formula; symmetry; theory; result
Sr2CN2ClBr; Cm; optB88-vdW; lowest Γ-point phonon frequency excluding acoustic modes (imaginary reported as negative) 80.34 cm⁻¹
Nb2Se3; No. 11; r2SCAN+rVV10; "avg. Bader charge (Nb) 1.30 e; avg. Bader charge (Se) -0.87 e"
SrVO2(PO4); P21/c; DFT-r2SCAN; E(VB) − E(VB−1) 0.00 eV
ScZr3Co2; No. 26; DFT-r2SCAN; "ω_p 1.92 eV; root mean square (RMS) electron velocity on the Fermi surface 1.71 ×10⁵ m/s; ρ·λ 25.2 ×10⁻¹⁶ Ω m²; lowest plasma frequency ω_p 1.54 eV; maximum plasma frequency 2.49 eV; ρλ along the most favorable axis 16.1 ×10⁻¹⁶ Ω m²"